Simulation summary

Q: What does r2SCAN give for intermetallic Au8Ga3 in Cmmm?
A: The real part of the relative permittivity at 633 nm is -21 and the imaginary part of the dielectric function at 633 nm is 10.